{"formula": "Mn₂Se₂O₇", "sg": "C2, No. 5", "xc": "r2SCAN+U+rVV10", "cell volume V [Å³]": 293.3, "number of formula units Z": 2}
{"formula": "AgHg₂AlSe₄", "sg": "I4̄2m, No. 121", "xc": "r2SCAN+D4", "cell volume V [Å³]": 426.9, "number of formula units Z": 2}
{"formula": "okayamalite (Ca₂B₂SiO₇)", "xc": "r2SCAN", "cell volume V [Å³]": 243.8, "number of atoms in the cell": 24, "volume per atom [Å³]": 10.16}
{"formula": "LuScSbBi", "sg": "R3m, No. 160", "xc": "WC", "cell volume V (hexagonal axes, Z = 3) [Å³]": 321.6, "volume per atom [Å³]": 26.80}
{"formula": "TaRe₃", "sg": "P4/nmm, No. 129", "xc": "PBEsol", "cell volume V [Å³]": 122.5, "number of formula units Z": 2}
{"formula": "ScZr₂Bi", "sg": "Cmcm, No. 63", "xc": "PET-OMAD-S (machine-learned potential)", "cell volume V [Å³]": 375.1, "number of formula units Z": 4}
{"formula": "Li₂ZnSiTeSe₃", "sg": "Pmn2₁, No. 31", "xc": "r2SCAN+rVV10", "cell volume V [Å³]": 379.2, "number of atoms in the cell": 16, "volume per atom [Å³]": 23.70}
{"formula": "manganese diboride (MnB₂)", "sg": "P6/mmm, No. 191", "xc": "PBEsol", "cell volume V [Å³]": 22.26, "number of formula units Z": 1, "volume per atom [Å³]": 7.421}